[r2SCAN] Mg3YLa2 (space group #123): La 5d electron count per atom (filled states) = 2.8, centre of gravity of the occupied La 5d states with respect to the Fermi energy = -1.11 eV, La 4f electron count per atom (filled states) = 0.1, centre of gravity of the occupied La 4f states with respect to the Fermi energy = -0.63 eV, Y 4d electron count per atom (filled states) = 2.4, centre of gravity of the occupied Y 4d states with respect to the Fermi energy = -1.07 eV
[r2SCAN] GaNi2La2 (space group #127): small-sphere absorption in water over the 400–700 nm range = 16 μm²/μm³, small-sphere absorption in water over the 700–1350 nm range = 4.9 μm²/μm³
[HSE06] quartz (SiO2) (space group #154), carbon atom occupying an oxygen lattice site adjacent to lithium at an interstitial site (remark: C_O–Li_i(+1) is lower with its parts further apart): (1+/0) CTL above the VBM = 3.21 eV, (1+/0) CTL below the CBM = 4.58 eV
[r2SCAN] tetragonal Cu3YBa2O6: average vibrational frequency of the barium atoms = 101 cm^-1, average vibrational frequency of the yttrium atoms = 171 cm^-1, average vibrational frequency of the copper atoms = 204 cm^-1, average vibrational frequency of the oxygen atoms = 365 cm^-1
[r2SCAN+rVV10] Ga2TlLi3O6 (space group #36): shear modulus of elasticity = 38 GPa, Young modulus = 101 GPa
[HSE06] InBiBa2Se5 (space group #36): calculated smallest direct gap = 2.09 eV, calculated band gap including spin-orbit coupling = 1.64 eV; vs observed: optical gap 1.4 eV (powder, 298 K, diffuse reflectance)
[r2SCAN] Mn2TaB4 (space group #71), neutral manganese vacancy, Mn-rich growth conditions: formation energy of the unrelaxed defect = 2.79 eV, Δμ_tot = -2.6 Bohr magnetons
[r2SCAN] Zn4CdSc5 (space group #123): average Bader charge of Sc = 1.44 e, average Bader charge of Cd = -1.34 e, average Bader charge of Zn = -1.47 e